Calculated properties

1. monoclinic As4BaMg2Sr2 (C2/m): vdW-DF3-opt2 calculated band gap 0.0 eV
2. rhombohedral CdLaPS (R-3m): hybrid DFT (HSE06) calculated band gap 1.2 eV
3. orthorhombic ordered Mg0.5Zn0.5 (Cmcm): DFT (r2SCAN) calculated band gap 0.0 eV; vs experiment: Mg0.5Zn0.5 (oP4 (AuCd type), Pmma): band gap 0 eV (a metal, no gap)
4. hexagonal gallium monosulfide (GaS) (P6_3/mmc), starting from the wurtzite structure: hybrid DFT (HSE06) calculated band gap 0.0 eV; vs experiment: GaS (phase not stated): band gap 2.5 eV (indirect, bulk)
5. triclinic I2K (P-1): hybrid DFT (HSE06) calculated band gap 2.4 eV
6. cubic MnTa (Pm-3m): hybrid DFT (HSE06) calculated band gap 0.0 eV
7. monoclinic HRbSn (P2_1/m): HISS+SOC calculated band gap 1.1 eV
8. cubic Cu6Se8SnW (F-43m): hybrid DFT (HSE06) calculated band gap 1.1 eV
9. hexagonal BaOTeZn (P6_3mc): evGW0 calculated band gap 3.6 eV
10. monoclinic NaO6ScSi2 (C2/c): hybrid DFT (HSE06) calculated band gap 7.1 eV
11. tetragonal In2PdSc (I4/mmm): DFT (r2SCAN) calculated band gap 0.0 eV
12. α-V2O5 (Pmmn): hybrid DFT (HSE06) calculated band gap 3.2 eV; vs experiment: optical gap 2.2 eV (orthorhombic, single crystal, optical absorption edge)
13. orthorhombic CsLiMg2O3 (Ama2): GW (G₀W₀@r2SCAN) calculated band gap 5.9 eV
14. monoclinic Ag2CuNbS3Te (Cm), Cm atomic arrangement with 67% mixed pairs: DFT (r2SCAN) calculated band gap 1.5 eV
15. LiMgPtO4 (Imma): hybrid DFT (HSE06) calculated band gap 0.6 eV
16. orthorhombic AuCClSe (Cmcm), (010) plane strained biaxially by -1.5%, remaining dimensions unchanged: TASK calculated band gap 2.8 eV
17. monoclinic CCoF5O3Sr2 (P2_1/c): hybrid DFT (HSE06) calculated band gap 4.6 eV
18. LaNi2As2 (I4/mmm): WC calculated band gap 0.0 eV
19. tetragonal Cu2IrRe2RhS8 (I-42m), start: r²SCAN: GW (G₀W₀@r2SCAN) calculated band gap 0.8 eV
20. triclinic Cl2Cu3O6Se2 (P-1): hybrid DFT (HSE06) calculated band gap 3.1 eV
21. spinel MgIn2O4 (Fd-3m): GW (G₀W₀@r2SCAN) calculated band gap 4.1 eV
22. K2SnP2O7 (P21/c): DFT (r2SCAN) calculated band gap 4.6 eV
23. rhombohedral BaNi12P6 (R-3m): DFT (r2SCAN) calculated band gap 0.0 eV
24. C12H18BrN4O3Re (P-1): r2SCAN+rVV10 calculated band gap 4.0 eV
25. tetragonal CoNPPa (P4/nmm): hybrid DFT (HSE06) calculated band gap 0.0 eV
26. monoclinic As4Mg (P2_1/c): DFT (r2SCAN) calculated band gap 0.4 eV
27. 2H-molybdenum(IV) selenide (P6_3/mmc), lattice parameters and atomic positions from r2SCAN+rVV10: G₀W₀@r2SCAN, plus r2SCAN's shift by spin-orbit coupling calculated band gap 1.3 eV; vs experiment: band gap 1.1 eV (2H, indirect, bulk)
28. SnMoO4 (I41md): hybrid DFT (HSE06) calculated band gap 0.5 eV
29. monoclinic Br24Cl12Cs12MgPb11 (C2/m): HSEsol calculated band gap 3.8 eV
30. monoclinic BiCuO8P2 (P2_1/m): r2SCAN+U calculated band gap 0.0 eV
31. monoclinic CeNa2S4Sb (P2/m): hybrid DFT (HSE06) calculated band gap 1.9 eV
32. trigonal barium tetragermanate (BaGe4O9) (P321): GW (G₀W₀@r2SCAN) calculated band gap 6.2 eV